First-principles data

When the (001) surface of TaIr3Al2 (P4/mmm) is calculated with RPBE (remark: on the second side of (001), O next to Al, H to Ir), the energy of H2O's fragments side by side in RPBE is -1.83 eV.